Computed values

When AlGa2Zn [P4/mmm, #123] is calculated with r2SCAN, the reflectance at a wavelength of 450 nm is 92 %, the reflectance at a wavelength of 550 nm is 92 %, the reflectance at a wavelength of 633 nm is 90 % and the reflectance at a wavelength of 650 nm is 90 %.

When CdRu4Sc5 [P4/mmm, #123] is calculated with r2SCAN, the reflectance at a wavelength of 450 nm is 40 %, the reflectance at a wavelength of 550 nm is 45 %, the reflectance at a wavelength of 633 nm is 41 % and the reflectance at a wavelength of 650 nm is 40 %.

We ran r2SCAN on VPt8 [I4/mmm] and found that its reflectance at a wavelength of 450 nm is 72 %, its reflectance at a wavelength of 550 nm is 75 %, its reflectance at a wavelength of 633 nm is 78 % and its reflectance at a wavelength of 650 nm is 78 %.

When CrMo4W [P4/mmm, #123] is calculated with r2SCAN, the reflectance at a wavelength of 450 nm is 58 %, the reflectance at a wavelength of 550 nm is 59 %, the reflectance at a wavelength of 633 nm is 58 % and the reflectance at a wavelength of 650 nm is 59 %.

We ran r2SCAN on YAu11In [C2/m] and found that its reflectance at a wavelength of 450 nm is 49 %, its reflectance at a wavelength of 550 nm is 67 %, its reflectance at a wavelength of 633 nm is 73 % and its reflectance at a wavelength of 650 nm is 73 %.

When Hf2ZnN [P63/mmc] is calculated with r2SCAN, the reflectance at a wavelength of 450 nm is 53 %, the reflectance at a wavelength of 550 nm is 50 %, the reflectance at a wavelength of 633 nm is 53 % and the reflectance at a wavelength of 650 nm is 52 %.

When LaTaIr [P4/nmm] is calculated with r2SCAN, the reflectance at a wavelength of 450 nm is 44 %, the reflectance at a wavelength of 550 nm is 48 %, the reflectance at a wavelength of 633 nm is 47 % and the reflectance at a wavelength of 650 nm is 47 %.

We ran r2SCAN on Zn5Ag2Ni [I4/mmm, #139] and found that its reflectance at a wavelength of 450 nm is 60 %, its reflectance at a wavelength of 550 nm is 57 %, its reflectance at a wavelength of 633 nm is 57 % and its reflectance at a wavelength of 650 nm is 58 %.